DFT results

Q: What does r²SCAN give for ScCaB4 in No. 191?
A: The λ_dip (reflectance) is 720 nm and the reflectivity at the dip is 29 %.

Task: estimate the r²SCAN with HSE06 band edges result for a germanium monovacancy in RhNbGe in No. 216 (in the growth that favours it most) (remark: further charges may be stable).
Answer: formation energy at the VBM for charge state +2 2.10 eV, formation energy at the VBM for charge state +1 2.79 eV and formation energy at the VBM for charge state 0 3.62 eV

Task: estimate the r²SCAN+rVV10 result for Mg3TeSe2 in Cc.
Answer: rigidity modulus 15.7 GPa, Young's modulus 42.3 GPa, Poisson's ratio ν 0.35, volumetric mass density 3.51 g/cm3, bulk modulus of elasticity 46.2 GPa and universal elastic anisotropy (AU) 1.2

Q: What does r²SCAN give for Pt4SrSi4 in No. 97?
A: The real permittivity ε′ at 633 nm is 12 and the imaginary part of the dielectric function at 633 nm is 9.5.